Calculated properties

According to r2SCAN, Ba2YVO6 (Fm-3m) has a total magnetic moment per formula unit of 0.00 μB. According to r2SCAN+U, Ge3MoO6 (P312) has a total magnetic moment per formula unit of 0.00 μB. At the r2SCAN level, BeAl₂O₄ (Fd3̄m) shows a total magnetic moment per formula unit of 0.00 μB. According to r2SCAN, MnCrTh2S6 (P21/c) has a total magnetic moment per formula unit of 0.00 μB.